Simulation summary

We ran PET-OMAD-S (machine-learned potential) on Mg2ZnO3 (P-6m2) and found that its unit-cell volume (Z = 2) is 134.0 Å³.